Calculated properties

We ran PBEsol on Hg2Zn2Se3Te (Pm) and found that its unit cell volume is 215.3 Å³ and its number of atoms in the cell is 8.
When GaAl4P4N (P1) is calculated with PBEsol, the unit cell volume (10 atoms) is 179.2 Å³.
We ran HSE06 on Ag3AuZn2O8 (P-1) and found that its unit cell volume (Z = 1) is 164.9 Å³.
When Li4CuSi (P4/mmm) is calculated with r2SCAN+SOC, the unit cell volume (Z = 1) is 113.4 Å³.
We ran OFR2 on Na2YBiO4 (P2/m) and found that its unit cell volume is 113.5 Å³ and its number of atoms in the cell is 8.
When TiP-type HfAs (P6_3/mmc) is calculated with r2SCAN, the unit cell volume is 158.1 Å³, the number of formula units Z is 4 and the volume per atom is 19.76 Å³.
We ran PET-OMAD-S+D3(BJ) (machine-learned potential) on InAlSb2 (Cm) and found that its unit cell volume is 734.1 Å³ and its number of formula units Z is 6.
When InGaAlAs3 (P3m1) is calculated with PET-OMat-S (machine-learned potential), the unit cell volume is 153.6 Å³ and the number of atoms in the cell is 6.
We ran mBEEF on RbCrSe2 (R3m) and found that its unit cell volume (hexagonal axes, 12 atoms) is 302.4 Å³.
When MnGe2 (I4/mcm) is calculated with r2SCAN, the unit cell volume is 182.4 Å³ and the number of atoms in the cell is 12.
We ran r2SCAN on ScTi2GeN2 (R-3m) and found that its unit cell volume (hexagonal axes) is 442.4 Å³ and its number of atoms in the cell is 36.
When RbPdCrF6 (F-43m) is calculated with PBE, the unit cell volume is 571.7 Å³ and the number of formula units Z is 4.
We ran r2SCAN+rVV10 on YZnPO (R-3m) and found that its unit cell volume (hexagonal axes) is 390.2 Å³ and its number of formula units Z is 6.
We ran r2SCAN on Ni2AgCuIn2 (P3m1) and found that its unit cell volume (6 atoms) is 90.67 Å³.
When Cs5Ag2F8 (Immm) is calculated with PBE, the unit cell volume (Z = 2) is 811.8 Å³.
When NbTaMo4 (Cmm2) is calculated with HSE12, the unit cell volume (12 atoms) is 193.2 Å³.
When BaAu2HfTe4 (I222) is calculated with PET-OMAD-S (machine-learned potential), the unit cell volume (16 atoms) is 519.0 Å³.
When FeNiO2 (R-3m) is calculated with PBE, the unit cell volume (hexagonal axes) is 113.9 Å³ and the number of formula units Z is 3.
We ran HSE06 on NaSr2AcTe4 (P2/m) and found that its unit cell volume (Z = 1) is 297.4 Å³.
We ran r2SCAN on LaRh2P2 (I4/mmm) and found that its unit cell volume is 166.0 Å³, its number of formula units Z is 2 and its volume per atom is 16.60 Å³.
When CaIrS2O (Cmcm) is calculated with PBE, the unit cell volume is 332.6 Å³ and the number of atoms in the cell is 20.
We ran PBEsol on BaSr2CaZr2Ti2O12 (R3m) and found that its unit cell volume (hexagonal axes) is 787.2 Å³ and its number of formula units Z is 3.
We ran r2SCAN on Zn28In (I-43m) and found that its unit cell volume is 863.6 Å³, its number of formula units Z is 2 and its volume per atom is 14.89 Å³.
When Sr2SO (Pmma) is calculated with MACE-MPA-0 (machine-learned potential), the unit cell volume is 180.1 Å³, the number of formula units Z is 2 and the volume per atom is 22.51 Å³.
We ran PBEsol on NaZnAs (P6_3/mmc) and found that its unit cell volume (Z = 2) is 129.0 Å³.
We ran r2SCAN+rVV10 on MgHgSe2 (Pmn2_1) and found that its unit cell volume is 219.4 Å³, its number of formula units Z is 2 and its volume per atom is 27.43 Å³.
When Y8C3O (R-3m) is calculated with r2SCAN+rVV10, the unit cell volume (hexagonal axes, 36 atoms) is 792.7 Å³ and the volume per atom is 22.02 Å³.
When Au2ZrSn (I4/mmm) is calculated with r2SCAN, the unit cell volume is 158.3 Å³ and the number of formula units Z is 2.
When spessartine garnet Mn3Al2Si3O12 is calculated with rev-vdW-DF2, the unit cell volume is 1587 Å³, the number of atoms in the cell is 160 and the volume per atom is 9.920 Å³.
We ran r2SCAN+D3(BJ) on AuCl3 (P21/c) and found that its unit cell volume (Z = 4) is 414.9 Å³.
When CrRuCl6 (P-31m) is calculated with r2SCAN+U, the unit cell volume (8 atoms) is 204.6 Å³ and the volume per atom is 25.58 Å³.
When ScNiP (Pnma) is calculated with r2SCAN, the unit cell volume is 166.0 Å³ and the number of formula units Z is 4.